First-principles data

## monoclinic Ag2PbSiS2Se2 (#5)
LDA results
conventional cell volume: 353.1 Å³
number of atoms in the cell: 16
volume per atom: 22.07 Å³

## monoclinic Sc2AlN3 (#12)
PET-OMat-S (machine-learned potential) results
cell volume V: 253.2 Å³
number of formula units Z: 4